First-principles data

Q: What does r2SCAN+rVV10 give for RhAc3Se2 in Immm, no. 71?
A: The unit-cell volume (12 atoms) is 373.3 Å³ and the volume per atom is 31.11 Å³.

Task: estimate the r²SCAN result for Li2CaO4 in Pnnm, no. 58.
Answer: unit-cell volume (14 atoms) 156.4 Å³ and volume per atom 11.17 Å³

Task: estimate the r²SCAN result for In2AgCdSr2 in Cm, no. 8.
Answer: unit-cell volume (Z = 2) 340.9 Å³ and volume per atom 28.41 Å³

Q: What does r2SCAN+rVV10 give for Ga2Cu2Ca5As4S2 in R3m, no. 160?
A: The unit-cell volume (hexagonal axes, Z = 3) is 972.4 Å³.

Q: What does r²SCAN give for Ca2N2H in C2/c, no. 15?
A: The unit-cell volume (20 atoms) is 295.7 Å³.

Q: What does GGA-PBE give for AlSc5N6 in P31m, no. 157?
A: The unit-cell volume is 155.6 Å³ and the number of atoms in the cell is 12.

Q: What does r2SCAN+D3(BJ) give for Ga4Cu2As2SeS3 in C2, no. 5?
A: The unit-cell volume is 484.1 Å³ and the number of formula units Z is 2.

Q: What does GGA-PBE give for Ga2La2I in P63/mmc, no. 194?
A: The unit-cell volume (Z = 2) is 285.7 Å³.

Task: estimate the GGA-PBE result for ZnMgSi2O6 in R3, no. 146.
Answer: unit-cell volume (hexagonal axes, 30 atoms) 275.9 Å³

Task: estimate the r²SCAN result for TlHf2S in P-6m2, no. 187.
Answer: unit-cell volume 80.00 Å³, number of formula units Z 1 and volume per atom 20.00 Å³

Q: What does r²SCAN give for Hf3ZrGa2C2 in P3m1?
A: The unit-cell volume is 131.3 Å³, the number of formula units Z is 1 and the volume per atom is 16.41 Å³.

Task: estimate the PET-OMat-S (machine-learned potential) result for Mg4Rh3Ir in R-3m.
Answer: unit-cell volume (hexagonal axes) 365.1 Å³ and number of formula units Z 3